Computed values

## TiVSi2 (Immm)
PBEsol results
cell volume V (Z = 2): 107.9 Å³